Simulation summary

When KGdZn$_2$Ge$_2$ (space group #194) is calculated with DFT-r2SCAN, the unit cell volume is 289.4 Å³ and the number of atoms in the cell is 12.
When Mg3Zn2CdCl6 (space group C2/m) is calculated with DFT-r2SCAN (remark: doubtful: it relaxed to a cell whose proportions differ from the given one's by over 8%), the cell volume V is 643.8 Å³ and the number of formula units Z is 2.
We ran DFT-r2SCAN on CaO (space group #194) and found that its unit cell volume is 110.6 Å³ and its number of formula units Z is 4.
We ran PET-OMAD-S (machine-learned potential) on MgN6 (space group Fddd) (remark: doubtful: it relaxed to a cell whose proportions differ from the given one's by over 8%) and found that its unit cell volume (Z = 8) is 995.6 Å³ and its volume per atom is 17.78 Å³.
When ScRhGa5 (space group P4/mmm) is calculated with DFT-r2SCAN, the cell volume V (7 atoms) is 117.5 Å³.
We ran DFT-PBEsol on orthorhombic LaScO$_3$ (space group #62) and found that its unit cell volume is 261.3 Å³ and its number of formula units Z is 4.
When ZrTiPt10P2 (space group I4/mmm) is calculated with DFT-PBEsol, the unit cell volume is 428.4 Å³, the number of formula units Z is 2 and the volume per atom is 15.30 Å³.
We ran DFT-r2SCAN on K$_2$Cu$_2$ThS$_4$ (space group #12) and found that its cell volume (Z = 2) is 416.9 Å³ and its volume per atom is 23.16 Å³.
When ScInW$_2$O$_8$ (space group #164) is calculated with DFT-r2SCAN, the conventional cell volume (12 atoms) is 216.4 Å³.
When Nb2CuSi2 (space group Immm) is calculated with DFT-r2SCAN, the unit-cell volume is 145.0 Å³, the number of formula units Z is 2 and the volume per atom is 14.50 Å³.
We ran DFT-r2SCAN on KCr2F6 (space group Fm-3m) and found that its conventional cell volume (36 atoms) is 501.1 Å³.
When MgCd$_3$Te$_4$ (space group #215) is calculated with DFT-PBEsol, the unit cell volume is 272.5 Å³ and the number of formula units Z is 1.